When a (0001)-oriented Bi2MnTe4 surface (space group R-3m) (Te-terminated, with Bi beneath) is calculated with r²SCAN+rVV10, the cleavage energy per unit area is 19.3 meV Å⁻² and the mean in-plane tensile surface stress is 0.1 N/m.

When the (001) surface of ScPS4 (space group P-1) (ending in S over S and S) is calculated with r²SCAN+rVV10, the cleavage energy per unit area is 16.1 meV Å⁻² and the mean in-plane tensile surface stress is 0.0 N/m.